Simulation summary

BaZrO₂ (P3m1) by r2SCAN meta-GGA → unit-cell volume (4 atoms) 68.76 Å³, volume per atom 17.19 Å³
Ag₅SbS₄ (Cmc2₁) by DFT (PBEsol) → unit-cell volume 799.6 Å³, number of atoms in the cell 40
Y2NF3 (P42/mcm) by r2SCAN meta-GGA → unit-cell volume 167.9 Å³, number of atoms in the cell 12, volume per atom 13.99 Å³
VO (I-4m2) by r2SCAN meta-GGA (remark: doubtful) → unit-cell volume (Z = 2) 46.93 Å³
HgCdS2 (Cm) by DFT-LDA → unit-cell volume 391.1 Å³, number of formula units Z 4
WMoPtSi₃ (Amm2) by MACE-MPA-0 (machine-learned potential) → unit-cell volume 171.6 Å³, number of formula units Z 2, volume per atom 14.30 Å³
Ca₂AgBiTe₄ (Cmmm) by r²SCAN+rVV10 → unit-cell volume (16 atoms) 490.9 Å³
Sr₂CaSn₂O₇ (Cmc2₁) by r²SCAN+rVV10 → unit-cell volume (Z = 4) 659.0 Å³, volume per atom 13.73 Å³
Pb₅C₄Ge (Imm2) by PET-MAD-S 1.6 (machine-learned potential) → unit-cell volume (Z = 2) 422.0 Å³
ScNiSn (Pnma) by r2SCAN meta-GGA → unit-cell volume (12 atoms) 215.9 Å³
LuYFe3Co (R-3m) by r2SCAN meta-GGA → unit-cell volume (hexagonal axes, 36 atoms) 573.8 Å³, volume per atom 15.94 Å³
Nb₄W₂CoPt (R-3m) by DFT (PBEsol) → unit-cell volume (hexagonal axes) 381.9 Å³, number of formula units Z 3, volume per atom 15.91 Å³